Computed values

YRhPtSi2 in P4/nmm, #129 by r²SCAN → maximum ρλ over the transport axes 61.1 ×10⁻¹⁶ Ω m²